Computed values

* TiCN2 (space group R-3m, #166): r²SCAN cell volume (hexagonal axes, Z = 3) 125.5 Å³, volume per atom 10.46 Å³